DFT results

formula	symmetry	functional	result
cubic La5Ir3Ga2	I213	r2SCAN meta-GGA	shear modulus G 21.6 GPa; elastic modulus (E) 59.3 GPa; Poisson's coefficient ν 0.37; ρ_calc 9.44 g/cm³; bulk modulus B 78.2 GPa; universal elastic anisotropy index 0.12
triclinic C34H20F4O2	P-1	r2SCAN+rVV10	shear modulus G 5.3 GPa; elastic modulus (E) 14.0 GPa; Poisson's coefficient ν 0.33; ρ_calc 1.54 g/cm³; bulk modulus B 12.7 GPa; universal elastic anisotropy index 21
cubic ZrAs	Fm-3m	r2SCAN meta-GGA	shear modulus G 68 GPa; elastic modulus (E) 173 GPa
hexagonal TlCu(CO3)(OH)	P63/m	r2SCAN+rVV10	shear modulus G 18 GPa; elastic modulus (E) 47 GPa